We ran DFT-r2SCAN on orthorhombic Am₂O₉P₂ (space group Cmce) and found that its formation energy is -2.72 eV/atom.

We ran r2SCAN+rVV10 on VSCl (space group C2/m) and found that its formation energy is -1.34 eV/atom.

When U2RhIn8 (space group P4/mmm) is calculated with DFT-r2SCAN, the formation energy is -0.38 eV/atom.

When orthorhombic CuLuRaSe₃ (space group Cmcm) is calculated with r2SCAN+rVV10, the formation energy is -1.77 eV/atom.

We ran WC on IrAgCu2Al4 (space group Cmm2) (remark: doubtful: it includes the strain energy of another functional's geometry) and found that its formation energy is -0.32 eV/atom.

When TiRhGa3 (space group Pm-3m) is calculated with DFT-r2SCAN, the formation energy is -0.54 eV/atom.

When eulytite (Bi₄Si₃O₁₂) is calculated with DFT-HSE06 (remark: doubtful: it includes the strain energy of another functional's geometry), the formation energy is -2.04 eV/atom.

We ran r2SCAN+rVV10 on HgZnS2 (space group R3m) and found that its formation energy is -0.55 eV/atom.

When 1T-WSe₂ is calculated with RPA@r2SCAN, the formation energy is -0.34 eV/atom. In experiments on WSe2 (P63/mmc), the formation enthalpy is -0.6409 eV/atom (powder, 298.15 K, fluorine combustion calorimetry).

We ran DFT-r2SCAN on Mn2FeGa (space group P4/mmm) and found that its formation energy is -0.12 eV/atom.

When Sc2Al3SiGe (space group P-1) (P-1 order with 100% unlike pairs) is calculated with SevenNet-l3i5 (machine-learned potential), the formation energy is -0.52 eV/atom.

When Ti4SnBiN2 (space group P-6m2) is calculated with DFT-r2SCAN, the formation energy is -1.05 eV/atom.

We ran DFT-r2SCAN on NbMoN (space group P4/nmm) and found that its formation energy is -0.90 eV/atom.

We ran DFT-r2SCAN on half-Heusler SnIrTi and found that its formation energy is -0.67 eV/atom.

When monoclinic V₂AsO₆ (space group C2) is calculated with r2SCAN+U, the formation energy is -2.10 eV/atom.

When Gd3Ga5O12 (space group Ia-3d) is calculated with revPBE+D3, the formation energy is -2.50 eV/atom.